{"formula": "TlBa₂MnCl₈", "sg": "#2", "xc": "r²SCAN+U+rVV10", "heat of formation [eV atom⁻¹]": -2.05}
{"formula": "Fr3MoCl6", "sg": "P-31c", "xc": "r²SCAN+U+rVV10", "heat of formation [eV atom⁻¹]": -1.86}
{"formula": "BaInAlGe₂", "sg": "#156", "xc": "PBEsol", "heat of formation [eV atom⁻¹]": -0.36}
{"formula": "BeMg₃Se₂Te₂", "sg": "#25", "xc": "PET-OMat-S+D3(BJ) (machine-learned potential)", "heat of formation [eV atom⁻¹]": -0.83}
{"formula": "Ra4CaMn2MoO12", "sg": "R3m", "xc": "r²SCAN+U", "heat of formation [eV atom⁻¹]": -2.67}
{"formula": "Cs4Sc6CCl13", "sg": "I41/amd", "xc": "r²SCAN+rVV10", "heat of formation [eV atom⁻¹]": -2.25}
{"formula": "In₅GaAlAs₇", "sg": "#160", "xc": "PET-MAD-S 1.6 (machine-learned potential)", "heat of formation [eV atom⁻¹]": -0.13}
{"formula": "Ru₂Rh₄In₅Ga", "sg": "#107", "xc": "PET-OMat-S (machine-learned potential)", "heat of formation [eV atom⁻¹]": -0.28}
{"formula": "V₅MoGe₂", "sg": "#115", "xc": "r²SCAN", "heat of formation [eV atom⁻¹]": -0.38}
{"formula": "YₓHo₁₋ₓN (x = 0.246)", "sg": "#225", "case": "random solid solution", "xc": "r²SCAN", "heat of formation [eV atom⁻¹]": -2.02}
{"formula": "Ba₃Ag₃Zn", "sg": "#12", "xc": "r²SCAN", "heat of formation [eV atom⁻¹]": -0.25}
{"formula": "Sc₂Au₄ZnGa", "sg": "#166", "xc": "r²SCAN", "heat of formation [eV atom⁻¹]": -0.64}